DFT results

We ran r²SCAN+rVV10 on HgAu$_{2}$S$_{2}$ in P4$_{1}$2$_{1}$2 and found that its energy above the lowest-energy combination of other phases is -5 meV per atom.